Calculated properties

[PBEsol] Au₂CuVTe₄ (P-42m): K_0 = 31 GPa
[r2SCAN+rVV10] BaYbCdSbP (Cmc21): first-neighbor distance r(Cd–P) = 2.73 Å, first-neighbor distance r(Cd–Sb) = 2.79 Å, first-neighbor distance r(Yb–P) = 2.97 Å, first-neighbor distance r(Ba–P) = 3.37 Å
[r2SCAN+rVV10] MgAsS₃ (C2/m): energy above hull (E_hull) = 66 meV atom⁻¹, cohesive energy (E_coh) = 3.52 eV atom⁻¹, density = 2.98 g/cc
[r2SCAN+rVV10] Ag₃PtCl₈ (C222): Bader partial charge averaged over Ag sites = 0.71 e, Bader partial charge averaged over Pt sites = 1.08 e, Bader partial charge averaged over Cl sites = -0.40 e
[r2SCAN and r2SCAN+rVV10] NaLuCl₄ (Pbcn): ε_inf = 2.77, ionic dielectric constant = 3.26, n = 1.66, optical anisotropy Δn = 0.043, normal-incidence reflectance below the band gap = 0.062, electronic polarizability α_e = 13.8 Å³ per formula unit
[HSE06] BaCu(CO3)F2 (P63/m): ε_inf = 2.85, n = 1.69, optical anisotropy Δn = 0.105, normal-incidence reflectance below the band gap = 0.066, electronic polarizability α_e = 9.03 Å³ per formula unit
[r²SCAN] Ca₃ZnAl₄O₁₀ (Pca2₁): frequency of the highest polar LO mode = 938 cm-1
[r²SCAN] Cu₃Sn₄O₁₂ (Im-3): first-neighbor distance r(Cu–O) = 1.87 Å, first-neighbor distance r(Sn–O) = 2.06 Å
[the RPA on the bulk modulus (on r2SCAN's orbitals)] Ni₂PdP (Cmcm): RPA bulk modulus = 194 GPa
[r2SCAN+SOC] Y2GeO5 (P21/c), electrons: (S²σ/τ)_max at T = 300 K = 2.9 ×10¹⁰ W/(m K² s), (S²σ/τ)_max at T = 600 K = 7.8 ×10¹⁰ W/(m K² s), (S²σ/τ)_max at T = 900 K = 14 ×10¹⁰ W/(m K² s)
[PBEsol] Rh8Co (I4/mmm), at 2 GPa: density of states within about 0.2 eV of the Fermi energy = 1.440 states/eV per atom, spin polarization around the Fermi energy = 10.90 %
[r²SCAN] ordered LaGe₀.₅Si₀.₅ (Amm2): partial DOS of La 5d states at E_F per eV and La atom = 0.66, partial DOS of La 4f states at E_F per eV and La atom = 0.078, partial DOS of Ge 4s states at E_F per eV and Ge atom = 0.025, partial DOS of Ge 4p states at E_F per eV and Ge atom = 0.18, partial DOS of Si 3p states at E_F per eV and Si atom = 0.18